Simulation summary

Sc2HfTaRu4 intermetallic (R-3m, rhombohedral); DFT (r2SCAN); unit cell volume (hexagonal axes, 24 atoms) 388.8 Å³; volume per atom 16.20 Å³
AuAlSeS (P-1); DFT (r2SCAN); unit cell volume 164.0 Å³; number of atoms in the cell 8; volume per atom 20.50 Å³